DFT results

crystal  functional  gate voltage V$_{g}$ [V]  gate-stack CET [nm]
F|Si3|H with 10×10¹² holes per cm²  Quantum ESPRESSO (PBE, charged gate)  -2.92  1.80